DFT results

hexagonal OsB; r²SCAN, at 300 K with vibrations; volume at 300 K with vibrations by r2SCAN 10.39 Å³ per atom
TiGeO4 in Cmmm, no. 65; r²SCAN, at 300 K with vibrations; volume at 300 K with vibrations by r2SCAN 9.99 Å³ per atom
AlBS3 in P6_3, no. 173; r²SCAN, at 300 K with vibrations; volume at 300 K with vibrations by r2SCAN 25.05 Å³ per atom